* largely disordered LaTl/alumina interface: r2SCAN with HSE06 band edges (remark: a learned potential made the glass; doubtful) hole barrier 5.275 eV
* Ru₃Co/zirconia interface: r2SCAN with HSE06 band edges (remark: a learned potential made the glass; doubtful) hole barrier 3.43 eV
* La₀.₈Nb₀.₂O₁.₇ on top of gallium nitride: r2SCAN with hybrid band edges (remark: a learned potential made the glass) hole barrier 0.563 eV
* AlBa/hafnium oxide interface: r2SCAN with HSE06 band edges (remark: a learned potential made the glass; doubtful) hole barrier 4.63 eV
* ReTi/zirconia interface: r2SCAN with HSE06 band edges (remark: a learned potential made the glass; doubtful) hole barrier 4.07 eV
* Ag₃In/silica interface: r2SCAN with HSE06 band edges (remark: a learned potential made the glass; doubtful) hole barrier 5.428 eV
* NbV/alumina interface: r2SCAN with HSE06 band edges (remark: a learned potential made the glass; doubtful) hole barrier 4.651 eV
* crystalline Zr₃Tl/zirconia interface: r2SCAN with HSE06 band edges (remark: a learned potential made the glass; doubtful) hole barrier 4.25 eV